Computed values

| Compound | Symmetry | Functional | Result |
|---|---|---|---|
| Y2MgRh4Ge3 | P-4m2 | r2SCAN | ε′(633 nm) 0.13; imaginary part of the dielectric constant at a wavelength of 633 nm 16 |
| ZrSnO4 | I41/a | PBEsol | mean atomic volume 11.4 A^3/atom |